{"compound": "monoclinic CoO(SO4)", "space_group": "C2/c, monoclinic", "method": "r2SCAN+U", "mean-field ordering temperature [K]": 145, "paramagnetic Curie–Weiss temperature [K]": -76, "width of the magnon spectrum [meV]": 33, "fastest spin-wave speed [km s⁻¹]": 15}
{"compound": "orthorhombic Fe3(BO3)2", "space_group": "Pnnm, orthorhombic", "method": "r2SCAN+U", "electron effective mass along b [m0]": 0.76, "electron effective mass along a [m0]": 2.0, "electron effective mass along c [m0]": 2.0}
{"compound": "tetragonal NaCa2AsO", "space_group": "P4/mmm, tetragonal", "method": "r2SCAN meta-GGA", "formation enthalpy [eV atom⁻¹]": -1.89}
{"compound": "orthorhombic Pd9Si2", "space_group": "Pnma, orthorhombic", "method": "r2SCAN meta-GGA", "Pd 4d partial density of states at the Fermi level per eV per Pd atom": 0.33, "Si 3p partial density of states at the Fermi level per eV per Si atom": 0.31}
{"compound": "cubic CrMn2Co", "space_group": "Fm-3m, cubic", "system": "under biaxial strain of +1.6% in the (110) plane", "method": "DFT (PBEsol)", "remark": "doubtful", "orbital magnetic moment μL of the most magnetic species [μB]": 0.013, "strain energy [meV/atom]": 6.371, "mean in-plane stress (negative in compression) [GPa]": 5.762}
{"compound": "ZrO2/AlGaAs2 interface", "method": "r2SCAN with hybrid band edges", "remark": "a learned potential made the glass; this method failed its lab check", "CBO (ZrO2 minus AlGaAs2) [eV]": 0.765, "VBO (barrier for holes from AlGaAs2 into ZrO2) [eV]": 2.947}
{"compound": "orthorhombic BaMn2O3", "space_group": "Immm, orthorhombic", "system": "300 K", "method": "r2SCAN+U", "50% quantile of the κL-weighted phonon frequency distribution [cm-1]": 60, "90% quantile of the κL-weighted phonon frequency distribution [cm-1]": 251}
{"compound": "monoclinic Ba2IrGe2", "space_group": "C2/m, monoclinic", "method": "r2SCAN meta-GGA", "Ir–Ge nearest-neighbor distance [Å]": 2.44, "Ba–Ge nearest-neighbor distance [Å]": 3.25}
{"compound": "tetragonal LaMg2Si2", "space_group": "I4/mmm, tetragonal", "method": "r2SCAN meta-GGA", "interband imaginary permittivity ε″ at 0.5 eV": 25, "interband imaginary permittivity ε″ at 0.75 eV": 25, "interband imaginary permittivity ε″ at 1 eV": 18, "interband imaginary permittivity ε″ at 1.25 eV": 12, "interband imaginary permittivity ε″ at 1.5 eV": 13, "interband imaginary permittivity ε″ at 2 eV": 17}
{"compound": "scheelite-type BaMoO4", "system": "point defect N_{O}, in the growth limit that most favours this defect", "method": "r2SCAN with HSE06 band edges", "midgap formation energy [eV]": 2.51}
{"compound": "tetragonal Y2IrCu3Ge4", "space_group": "P-4m2, tetragonal", "method": "r2SCAN meta-GGA", "remark": "metallic, and in good metals electrons carry most of the heat", "B/G": 3.33, "speed of longitudinal sound waves [km s⁻¹]": 4.51, "transverse acoustic velocity [km s⁻¹]": 2.09, "average sound velocity [km s⁻¹]": 2.35, "T_Debye [K]": 272, "amorphous limit of the lattice thermal conductivity [W/(m·K)]": 0.73}
{"compound": "cubic YRuZn4", "space_group": "F-43m, cubic", "method": "MS2", "electronic DOS in a window of about ±0.2 eV centered on the Fermi energy [states/eV per atom]": 0.511}
{"compound": "CsRbKSb", "space_group": "F-43m", "method": "r2SCAN meta-GGA", "formation enthalpy [eV atom⁻¹]": -0.55}
{"compound": "triclinic TlRu(HF2)F4", "space_group": "P1, triclinic", "method": "r2SCAN meta-GGA", "average Bader volume of Tl [Å3]": 30.8, "average Bader volume of Ru [Å3]": 10.6, "average Bader volume of H [Å3]": 0.8, "average Bader volume of F [Å3]": 15.0}
{"compound": "tetragonal Pd6AuSb", "space_group": "P4/mmm, tetragonal", "method": "r2SCAN meta-GGA", "ρλ figure of merit along the worst transport axis [×10⁻¹⁶ Ω m²]": 11.7}
{"compound": "monoclinic W2MoS6", "space_group": "Cm, monoclinic", "method": "PBEsol+DMFT", "max. long-lived d moment (PM state) [μB]": 0.000, "instantaneous d-shell moment (maximum over sites) [μB]": 1.719}